Computed values

AgPdSrMg (R3m) by SevenNet-0 (machine-learned potential) -> cell volume (hexagonal axes, Z = 3) 301.7 Å³
PtTi$_2$Sc (P4$_2$/mmc) by r2SCAN meta-GGA -> cell volume V 137.3 Å³, number of atoms in the cell 8
Ag2BeSiSe2S2 (Pc, No. 7) by r2SCAN+rVV10 -> unit cell volume (16 atoms) 329.0 Å³
Co$_3$B (tricobalt boride) (Pnma) by r2SCAN meta-GGA -> volume of the unit cell (Z = 4) 147.8 Å³
cubic germanium monotelluride by RPBE -> volume of the conventional unit cell 230.7 Å³, number of atoms in the cell 8
SeS$_7$ (P-1) by r2SCAN+rVV10 -> unit cell volume (16 atoms) 422.9 Å³
Sn3Ge2Si7 (Cm) by HSE06 hybrid DFT -> volume of the conventional unit cell (24 atoms) 568.8 Å³
PdScAs (P6$_3$mc) by r2SCAN+rVV10 -> unit cell volume (6 atoms) 105.2 Å³
Sc31InO32(O2)16 (Cm) by r2SCAN meta-GGA -> unit cell volume 2029 Å³, number of formula units Z 2
Cd$_8$S$_2$Se$_5$Te (Pm) by rev-vdW-DF2 -> unit cell volume (16 atoms) 371.9 Å³
Fe$_4$Ge (I4/m) by r2SCAN meta-GGA -> unit cell volume (10 atoms) 121.6 Å³
PbSi$_4$C$_5$ (I-4) by SevenNet-l3i5 (machine-learned potential) -> volume of the unit cell 234.0 Å³, number of formula units Z 2, volume per atom 11.70 Å³
TaTiC$_2$ (R-3m) by DFT (PBEsol) -> unit cell volume (hexagonal axes) 125.6 Å³, number of atoms in the cell 12
AsI$_3$ (arsenic(III) iodide) (P-31m) by DFT-LDA -> cell volume V (8 atoms) 276.9 Å³, volume per atom 34.62 Å³
Li$_4$Ni$_3$Ti$_3$O$_{16}$Te$_2$ (Cm) by r2SCAN meta-GGA -> cell volume (Z = 2) 598.6 Å³
NaSrBO$_3$ (sodium strontium orthoborate) (P2$_1$/c) by r2SCAN meta-GGA -> conventional cell volume (24 atoms) 291.4 Å³
ZnHg$_3$Se$_2$Te$_2$ (Amm2) by r2SCAN+rVV10 -> unit cell volume 480.9 Å³, number of formula units Z 2, volume per atom 30.05 Å³
Fe$_4$ScSrGe$_4$ (C2/m) by MACE-MPA-0 (machine-learned potential) -> unit cell volume 328.7 Å³, number of atoms in the cell 20, volume per atom 16.43 Å³
BeCu$_2$SiSe$_2$S$_2$ (Pc) by HSE06 hybrid DFT -> conventional cell volume (Z = 2) 293.1 Å³
CoTi3Cu4 (P4mm) by r2SCAN meta-GGA -> volume of the unit cell (Z = 1) 104.7 Å³
AlInN2 (Pmn21) by DFT (PBEsol) -> conventional cell volume 101.9 Å³, number of atoms in the cell 8
Ir2Te2IBr (Pmm2) by r2SCAN+rVV10 -> volume of the unit cell 161.7 Å³, number of atoms in the cell 6
PtSi (P213) by r2SCAN meta-GGA -> unit cell volume 120.1 Å³, number of formula units Z 4, volume per atom 15.01 Å³
AuSiAs (Cc) by optB86b-vdW -> unit cell volume (12 atoms) 246.6 Å³
Ag$_2$RuO$_5$ (I4mm) by MACE-MPA-0+D3(BJ) (machine-learned potential) -> cell volume (Z = 2) 237.3 Å³
Ga$_5$InAg (P4/mmm) by HSEsol+SOC -> conventional cell volume 136.3 Å³, number of formula units Z 1
GaSb (gallium antimonide) by DFT-LDA -> conventional cell volume 222.3 Å³, number of atoms in the cell 8
MoIrO$_5$ (C2/c) by r2SCAN+rVV10 -> unit-cell volume 405.4 Å³, number of atoms in the cell 28
Hg$_4$Se$_3$Te (P3m1) by Stillinger-Weber (force field) -> unit cell volume (8 atoms) 235.7 Å³
Fr2NaAl3F12 (R-3m) by r2SCAN meta-GGA -> conventional cell volume (hexagonal axes) 793.3 Å³, number of formula units Z 3, volume per atom 14.69 Å³
Ca2CdTeO6 (P21/c) by r2SCAN+rVV10 -> volume of the conventional unit cell (Z = 2) 253.0 Å³
Li$_2$MgC$_2$O$_6$ (P-1) by PBE0 -> volume of the conventional unit cell 103.6 Å³, number of atoms in the cell 11